Simulation summary

According to r2SCAN meta-GGA, the scandium zirconium nitride Sc₈ZrN₆ [R3̄] has a total spin moment of 0.00 μB/formula unit.
According to r2SCAN+U, LuTaV2O6 [R3] has a magnetic moment per formula unit of 0.00 μB.
According to r2SCAN meta-GGA, the aluminum rhodium oxide Al₂RhO₅ [P2₁/c] (remark: the magnetic order is undecided) has a magnetic moment of 1.00 μB/formula unit.
At the r2SCAN meta-GGA level, the potassium terbium copper sulfide KTb₂CuS₄ [Cmcm] (remark: 4f moments left out) shows a magnetic moment of 0.00 μB/formula unit.
At the r2SCAN meta-GGA level, the thorium manganese bismuth nitride Th₃MnBi₄N₂ [P4/nmm] shows a net moment of 0.00 μB/formula unit.
According to r2SCAN+rVV10, the sodium vanadium antimonide NaVSb₂ [P6̄m2] has a magnetic moment of 0.26 μB per formula unit.
According to DFT (PBE), Ta₂MoCo intermetallic [Fm3̄m] has a net moment per formula unit of 0.96 μB.
According to optB86b-vdW, tantalum diselenide [R3̄m] has a magnetic moment of 0.00 μB per formula unit.